Calculated properties

According to DFT-r2SCAN, LiNbO3-type zinc metatitanate [R3c] has an in-plane (ab) hole effective mass of 2.4 m0 and a c-axis hole effective mass of 4.3 m0. At the GW (G0W0 from r2SCAN) level, Ca2I3Sn [P3m1] (start: r²SCAN) shows a calculated energy band gap of 1.74 eV. At the PBEsol+SOC level, GaPt9Sc2 [P4/mmm] shows a DOS within ~0.4 eV of EF of 0.606 states/eV per atom. According to r2SCAN+U, Cr2MgO9P2 [Pnma] has a calculated energy band gap of 2.34 eV. According to r2SCAN+rVV10, a P-4m2 Si3Ge(112) [diamond structure (110)]/I-42d CuInS2(110) stack has an interfacial work of separation of 2.04 J m-2, a shortest nearest-neighbour distance across the interface of 2.23 Å and an interface dipole Δ of 0.151 eV. At the DFT-HSE06 level, La2Ni2Y [Cmmm] shows a lowest Γ-point phonon frequency excluding acoustic modes (imaginary reported as negative) of 71.43 cm-1. According to DFT-r2SCAN, PPdY [P63/mmc] has an electric field gradient (EFG) Vzz at yttrium nuclei of -0.24 ×10²¹ V/m², an asymmetry parameter of the electric field gradient at Y of 0.00, an electric field gradient (EFG) Vzz at phosphorus nuclei of -2.40 ×10²¹ V/m² and an asymmetry parameter of the electric field gradient at P of 0.00. According to r2SCAN + spin-orbit coupling, As4CoNi3Y2 [P-4m2] has a spin-only saturation magnetization μ₀M_s of 0.11 T. According to DFT-r2SCAN, V6C2N [P-31m] has a formation energy of -0.75 eV atom⁻¹. According to DFT-r2SCAN, CdMgS2 [Cm] (remark: signs depend on the cell's orientation) has an electronic contribution to the Pockels coefficient r11 of 1.44 pm/V, an electronic contribution to the Pockels coefficient r42 of -1.14 pm/V, an electronic contribution to the Pockels coefficient r23 of -1.13 pm/V, an electronic contribution to the Pockels coefficient r31 of -0.76 pm/V, an electronic contribution to the Pockels coefficient r53 of -0.76 pm/V and an electronic contribution to the Pockels coefficient r62 of -0.63 pm/V. According to r2SCAN+rVV10, Cs2ThIBr5 [I4mm] has a cell volume per atom of 39.9 A^3/atom. At the DFT-r2SCAN level, AgF6I [Fm-3m] shows an E_above_hull of 85 meV atom⁻¹, an atomization energy per atom of 2.64 eV atom⁻¹, a crystallographic density Dx of 3.39 g/cm3 and a DFT+SOC formation energy of -1.456 eV atom⁻¹. According to DFT-HSE06, CsF12Hg3Na4 [Im-3] has a size of the largest magnetic moment inside any mercury atomic sphere of 0.11 Bohr magnetons. At the DFT-r2SCAN level, IrK2Nd2O7 [R-3c] shows a B/G of 2.05, a longitudinal sound velocity of 4.75 km s⁻¹, a transverse sound velocity of 2.58 km s⁻¹, an average sound speed v_avg of 2.88 km s⁻¹, a Debye temperature of 350 K and a minimum lattice contribution to the thermal conductivity of 0.92 W m-1 K-1. At the DFT-HSE06 level, N incorporated on the O sublattice in O6PdSr3Zn [R-3c] (remark: further charges may be stable) shows a (2+/0) charge transition level above the VBM of 0.95 eV, a (2+/0) charge transition level below the CBM of 2.88 eV, an acceptor ionization energy (0/-) of 2.07 eV and a (0/-) charge transition level below the CBM of 1.76 eV. According to r2SCAN+rVV10, Tl4CdI6 [P4/mnc] has a G-modulus of 10.4 GPa, a Young modulus of 26.4 GPa, a Poisson's ratio of 0.27, a crystallographic density Dx of 6.99 g/cm3, a bulk modulus −V(∂P/∂V) of 19.2 GPa and a universal anisotropic index of 0.36.